Simulation summary

rock-salt LaP (Fm-3m)
functional: G0W0 from HSE06 with spin-orbit coupling
signed inversion gap at the G0W0 level (negative when bands are inverted): 0.46 eV
classification margin from one-shot GW: 0.46 eV